Q: What does r2SCAN meta-GGA give for Ni3Sb2Se2 (C2/m, No. 12)?
A: The conventional cell volume (Z = 2) is 250.5 Å³ and the volume per atom is 17.89 Å³.